First-principles data

r2SCAN meta-GGA run on NdP [Fm-3m] finished: colour CIELAB (L*) = 64, colour CIELAB (a*) = 2, colour CIELAB (b*) = -1, colour CIELAB (C*) = 2
r2SCAN meta-GGA run on Zn₇Ga₃ [P1̄] finished: colour CIELAB (L*) = 90, colour CIELAB (a*) = -1, colour CIELAB (b*) = -2, colour CIELAB (C*) = 2